Simulation summary

[vdW-DF2] Ca₃Fe₂PbO₉ (P3̄m1) (remark: another spin order may be lower): total magnetic moment per formula unit = 5.82 μB
[r²SCAN] EuAg₂Si₂ (I4/mmm): net magnetic moment = 0.00 μB/formula unit
[r²SCAN] Nb₁₁W₅ (Pm3̄m): total magnetic moment = 0.00 μB/formula unit
[SCAN] SrCaRu₂O₆ (P4/mmm) (remark: doubtful: the run may have ended in a false, metastable or unconverged electronic or spin state): net moment = 0.14 μB/formula unit
[GGA-PBEsol] CeRu₂Sb₂ (I4/mmm) (remark: another spin order may be lower): total magnetic moment = 0.76 μB per formula unit
[r²SCAN+rVV10] CsHSO₄ (P2₁/m): magnetic moment per formula unit = 0.00 μB
[r²SCAN] ScFeC₂ (P4/nmm) (remark: other calculations of this phase find no net moment): net moment = 1.83 μB per formula unit
[r²SCAN+U] Y4MnFe7O20 (P2) (remark: the magnetic order is undecided): magnetic moment = 1.02 μB/formula unit
[DFT-LDA] ReFePt (P3m1) (remark: not the ground state): magnetic moment = 0.00 μB/formula unit
[WC] PuPd (Pnma): total magnetic moment per formula unit = 5.57 μB
[r²SCAN+U] AgFeV₂O₇ (P1̄): net moment = 0.00 μB per formula unit
[DFT-LDA] ScTiInAl (I4/mmm): total magnetic moment per formula unit = 0.00 μB
[r²SCAN] Ti₃Po₂O₁₀ (C2/c): magnetic moment per formula unit = 0.00 μB
[r²SCAN0] fluorite CdF₂ (Fm3̄m): total spin moment per formula unit = 0.00 μB
[r²SCAN+rVV10] BaHgSn (P6₃/mmc): magnetic moment = 0.00 μB/formula unit
[r²SCAN+U+rVV10] FeBr₃ (R3̄): magnetic moment = 0.00 μB per formula unit
[r²SCAN] Co₂WGa (P4/mmm): magnetic moment per formula unit = 0.00 μB
[GGA-PBE] CaLu2Ni2In7 (R-3m): magnetic moment per formula unit = 0.00 μB
[r²SCAN] GdInO2 (P3m1) (remark: the magnetic order is undecided): magnetic moment per formula unit = 0.00 μB
[GGA-PBEsol] TaMo₁₃As (P4/nmm): magnetic moment = 0.00 μB per formula unit
[r²SCAN+rVV10] MgMoF₈ (P1̄): magnetic moment per formula unit = 0.00 μB
[r²SCAN+rVV10] HfTe₄ (P2₁/m): magnetic moment = 0.00 μB/formula unit
[r²SCAN+U+rVV10] Na₂NiO₂ (Cmc2₁): total spin moment = 0.00 μB per formula unit
[r²SCAN+rVV10] Na6TaSbS8 (P-4): total magnetic moment = 0.00 μB per formula unit
[r²SCAN+U] CrTaO4 (P-421m): net moment per formula unit = 0.00 μB
[r²SCAN] C54 TiSi₂: magnetic moment = 0.00 μB per formula unit
[r²SCAN] Fe₃Co₁₀Mn (P3m1) (remark: another spin order may be lower): net moment per formula unit = 27.77 μB
[PBE+U] Gd₃Ag₂P₄ (Pnnm) (remark: another spin order may be lower): magnetic moment per formula unit = 21.11 μB
[PBE+U] Ca3FeF8 (Cmcm) (remark: another spin order may be lower): magnetic moment per formula unit = 4.00 μB
[r²SCAN+rVV10] Cd4AlPTe4 (F-43m): total magnetic moment per formula unit = 0.00 μB
[r²SCAN] Pu3Pd4 (R-3): net magnetic moment = 16.04 μB/formula unit
[GGA-PBEsol] Ni₁₀Au₂In₃Co (Pmmm) (remark: another spin order may be lower): net moment = 4.85 μB/formula unit